Formula & Symmetry & Functional & Result \\
\hline
Mg3BiI3 & Pm & LDA & volume of the conventional unit cell (7 atoms) 260.9 Å³; volume per atom 37.27 Å³ \\
FeZrF6 & P-1 & r2SCAN+U & volume of the unit cell (Z = 1) 124.2 Å³; volume per atom 15.53 Å³ \\
In2S3 & R-3c & GGA-PBEsol & unit cell volume (hexagonal axes, 30 atoms) 656.3 Å³ \\
Al7InN4P4 & Cm & GGA-PBE & unit-cell volume 499.9 Å³; number of formula units Z 2 \\
TaMoO & P2_1/c & r²SCAN & volume of the unit cell 1035 Å³; number of formula units Z 24 \\
MgScV3O8 & Cc & PBE+U & cell volume V 595.9 Å³; number of atoms in the cell 52 \\
SrLu2HfO6 & R-3 & HSE06 & volume of the unit cell (hexagonal axes) 449.1 Å³; number of atoms in the cell 30; volume per atom 14.97 Å³ \\
VPd5 & Cmmm & PET-OMat-S (machine-learned potential) & cell volume (Z = 2) 178.5 Å³; volume per atom 14.87 Å³ \\